DFT results

At the DFT (r2SCAN) level, the TiMn2Al5 (114) surface [I4/mmm] shows a r²SCAN adsorption energy of Cl of -1.525 eV.
At the DFT (r2SCAN) level, the Ni12Cu2Al13Ge2 (0001) surface [P-3m1] shows a r²SCAN adsorption energy of Cl of -0.31 eV.
According to DFT (r2SCAN), the Ti6BN3 (10-3) surface [P21/m] (slab: large) has a r²SCAN adsorption energy of Cl of -3.44 eV, a *OH adsorption energy ΔE from r2SCAN of -3.09 eV and a r²SCAN adsorption energy difference ΔE_Cl − ΔE_OH of -0.343 eV.